1. Ac₄Rh₃ [C2/m]: r²SCAN states at the Fermi level per eV per atom of its element (Ac 6d) 0.60, states at the Fermi level per eV per atom of its element (Ac 5f) 0.093, states at the Fermi level per eV per atom of its element (Rh 4d) 0.19
2. AuGe₄Te₅ [I4/mmm]: r2SCAN+rVV10 states at the Fermi level per eV per atom of its element (Au 5d) 0.20, states at the Fermi level per eV per atom of its element (Ge 4s) 0.066, states at the Fermi level per eV per atom of its element (Ge 4p) 0.092, states at the Fermi level per eV per atom of its element (Te 5s) 0.011, states at the Fermi level per eV per atom of its element (Te 5p) 0.26
3. ScMg2Cu [I4/mmm]: r²SCAN states at the Fermi level per eV per atom of its element (Sc 3d) 1.61, states at the Fermi level per eV per atom of its element (Cu 3d) 0.14
4. Y₃CF₃ [R3̄]: r²SCAN states at the Fermi level per eV per atom of its element (Y 4d) 0.97, states at the Fermi level per eV per atom of its element (C 2p) 0.048, states at the Fermi level per eV per atom of its element (F 2p) 0.045